DFT results

We ran r²SCAN on Y4CuZn2Ga [R-3m] and found that its DOS at the Fermi level is 0.77 per eV per atom.